Computed values

Task: estimate the HSE06 result for the P–Sn complex (PSi–SnGe) in zinc-blende Si0.5Ge0.5 (ordered alloy) (remark: P_Si–Sn_Ge(+1) can rearrange into a lower defect; P_Si(+1) can rearrange into a lower defect; Sn_Ge(0) can rearrange into a lower defect).
Answer: binding energy Eb (P(Si)• + Sn(Ge)× ⇌ (P(Si)–Sn(Ge))•, energy released on pairing) 0.18 eV

Task: estimate the r2SCAN result for the Zn–vacancy complex (ZnGa–VSb) in GaSb (gallium antimonide) (remark: the host may rearrange around Zn_Ga–v_Sb(-2); v_Sb(-1) can rearrange into a lower defect; v_Sb can rearrange into a lower defect).
Answer: binding energy Eb (Zn(Ga)′ + V(Sb)′ ⇌ (Zn(Ga)–V(Sb))′′, energy released on pairing) 0.28 eV